- Ba<sub>4</sub>SnTe<sub>5</sub> (space group #79): r²SCAN+rVV10 and r²SCAN C<sub>16</sub> -12.6 GPa
- CaSnF6 (space group R-3): DFT-r2SCAN C<sub>11</sub> 22.8 GPa, C<sub>12</sub> -13.7 GPa, C<sub>13</sub> 8.4 GPa, C<sub>33</sub> 35.9 GPa, C<sub>44</sub> 24.8 GPa, C<sub>14</sub> -13.5 GPa